Simulation summary

Task: estimate the r2SCAN result for NbMo2Ru3 in P-6m2 (remark: doubtful: it includes the strain energy of another functional's geometry).
Answer: formation energy 0.1 eV per atom